Calculations on Na₆Ga₃Al₃Te₄O₂₄ (I4̄3d) with r2SCAN yield a unit-cell volume of 1854 Å³, a number of formula units Z of 4 and a volume per atom of 11.59 Å³.
Calculations on GaAlAs2 (P3m1) with PBE yield a unit-cell volume of 95.14 Å³ and a number of formula units Z of 1.
With PBE, we obtain for Li₂MnF₄ (I4/mmm) a unit-cell volume of 157.8 Å³, a number of formula units Z of 2 and a volume per atom of 11.27 Å³.
Calculations on Sr₃Zr₂O₅S₂ (Cmc2₁) with r2SCAN yield a unit-cell volume (48 atoms) of 820.8 Å³.
Calculations on Mg₃MnTe₄ (P4̄m2) with r2SCAN+rVV10 yield a unit-cell volume of 262.2 Å³ and a number of atoms in the cell of 8.
Calculations on Fe₅Ni₃ (P4/mmm) with r2SCAN yield a unit-cell volume (8 atoms) of 91.36 Å³.
With PBEsol, we obtain for ScTiOsAu (P4/nmm) a unit-cell volume of 132.1 Å³ and a number of atoms in the cell of 8.
Calculations on CuAg₃Cd₂I₈ (C2) with r2SCAN yield a unit-cell volume (28 atoms) of 1038 Å³.
With r2SCAN, we obtain for Na₂W₂O₇ (I4/mmm) a unit-cell volume of 286.7 Å³, a number of atoms in the cell of 22 and a volume per atom of 13.03 Å³.
With PBEsol, we obtain for ZrTa₂Mo₂C₅ (C2/m) a unit-cell volume (Z = 2) of 220.7 Å³.
With r2SCAN, we obtain for Ta₂NbMoP₄ (P3m1) a unit-cell volume (8 atoms) of 123.9 Å³.
With PET-OMAD-S (machine-learned potential), we obtain for Pb₅S₂Se₃ (C2/m) a unit-cell volume of 546.4 Å³, a number of formula units Z of 2 and a volume per atom of 27.32 Å³.
With LDA, we obtain for In3Ga2AlSb6 (Cm) a unit-cell volume of 739.3 Å³ and a number of formula units Z of 2.
Calculations on BaZrAs₂O₈ (C2/m) with HSE06 yield a unit-cell volume (Z = 2) of 391.5 Å³.
Calculations on Sc₂Se₃ (R3̄c) with r2SCAN yield a unit-cell volume (hexagonal axes) of 730.8 Å³ and a number of atoms in the cell of 30.
Calculations on Sr₂NiF₆ (P3̄m1) with PBEsol+U yield a unit-cell volume of 110.9 Å³ and a number of atoms in the cell of 9.